{"formula": "AgSc(SeO4)2", "sg": "C2/m", "case": "at 300 K", "xc": "r2SCAN", "isochoric volumetric heat capacity [MJ/(m³ K)]": 2.10}
{"formula": "CrSbO4", "sg": "P21/c", "xc": "r2SCAN+U", "volume [Å³/atom]": 10.9}